DFT results

- HgAg2SiTe2Se2 (C2): HSE06+D3 total magnetization per formula unit 0.00 μ_B